DFT results

Formula, Method, Result
bilayer with TiNBr on top of BiOI, HSE06 with r²SCAN's spin-orbit shift, calculated E_g(BiOI) 2.01 eV; calculated E_g(TiNBr) 1.60 eV
PtTe2 on PtSSe, HSE06 with r²SCAN's spin-orbit shift, calculated E_g(PtSSe) 2.11 eV; calculated E_g(PtTe2) 0.646 eV